Task: estimate the r2SCAN+rVV10 result for Rb2TiSeS2 [Cmcm].
Answer: energy offset between the first and second valence bands 0.09 eV

Task: estimate the r2SCAN+rVV10 result for CsLuSe2 [R-3m].
Answer: energy offset between the first and second valence bands 0.00 eV

Q: What does r²SCAN give for ordered Cs0.5K0.5SbO2 [C2]?
A: The energy offset between the first and second valence bands is 0.97 eV.

Q: What does r2SCAN+rVV10 give for CsAtCl6 [R-3m]?
A: The energy offset between the first and second valence bands is 0.21 eV.

Q: What does r²SCAN give for NaLi2AsO4 [Pmn21]?
A: The energy offset between the first and second valence bands is 0.00 eV.

Q: What does r²SCAN give for Sr3BiO3Cl3 [Pnma]?
A: The energy offset between the first and second valence bands is 0.00 eV.

Q: What does r2SCAN+rVV10 give for Fr2NaGaCl6 [Fm-3m]?
A: The energy offset between the first and second valence bands is 0.00 eV.

Q: What does r2SCAN+rVV10 give for CsTl2PBr6 [R3m]?
A: The energy offset between the first and second valence bands is 0.63 eV.

Q: What does r²SCAN give for BiWO4F [C2/m]?
A: The energy offset between the first and second valence bands is 0.23 eV.

Task: estimate the r2SCAN+rVV10 result for C15H15N3O5S [P-1].
Answer: energy offset between the first and second valence bands 0.21 eV

Q: What does r2SCAN+rVV10 give for CsK2Sr2Cl7 [C2/m]?
A: The energy offset between the first and second valence bands is 0.05 eV.

Task: estimate the r2SCAN+U result for BiCoTeO6 [P-31c].
Answer: energy offset between the first and second valence bands 0.21 eV

Task: estimate the r2SCAN+rVV10 result for K4Os2OCl10 [I4/mmm].
Answer: energy offset between the first and second valence bands 0.00 eV

Task: estimate the r²SCAN result for BiSbO4 [P21/c].
Answer: energy offset between the first and second valence bands 0.55 eV

Task: estimate the r²SCAN result for Rb2Zn(SeO4)2·6H2O [P21/c].
Answer: energy offset between the first and second valence bands 0.00 eV

Task: estimate the r²SCAN result for NaMg2RuH7 [P63/mmc].
Answer: energy offset between the first and second valence bands 0.00 eV

Q: What does r²SCAN give for KTlCrO4 [Cmcm]?
A: The energy offset between the first and second valence bands is 0.62 eV.

Q: What does r2SCAN+rVV10 give for RbSrTaS4 [P21/m]?
A: The energy offset between the first and second valence bands is 0.02 eV.

Q: What does r²SCAN give for Li3Y2AcS6 [C2/m]?
A: The energy offset between the first and second valence bands is 0.17 eV.

Task: estimate the r2SCAN+rVV10 result for Cs3Mg2HgCl9 [P-3m1].
Answer: energy offset between the first and second valence bands 0.00 eV

Task: estimate the r²SCAN result for La3(TeO6)(BO3) [P63].
Answer: energy offset between the first and second valence bands 0.00 eV

Task: estimate the r2SCAN+rVV10 result for ordered Cs0.5Rb0.5CuS [P21/m].
Answer: energy offset between the first and second valence bands 0.01 eV

Q: What does r2SCAN+rVV10 give for KSmSeS [R3m]?
A: The energy offset between the first and second valence bands is 0.00 eV.

Q: What does r²SCAN give for Rb2Li3F5 [Ibam]?
A: The energy offset between the first and second valence bands is 0.00 eV.